First-principles data

When Lu2O11Te4 (space group C2/c, #15) is calculated with r²SCAN, the elastic constant (C44) is 43.7 GPa, the elastic constant (C55) is 54.1 GPa, the elastic constant (C66) is 54.3 GPa, the elastic constant (C15) is -18.6 GPa, the elastic constant (C25) is -10.0 GPa and the elastic constant (C35) is -25.9 GPa. When NiSb3(PO4)6 (space group R3) is calculated with r2SCAN+U, the mean Bader basin volume (Ni) is 7.3 Å³, the mean Bader basin volume (Sb) is 8.4 Å³, the mean Bader basin volume (P) is 2.8 Å³ and the mean Bader basin volume (O) is 15.6 Å³.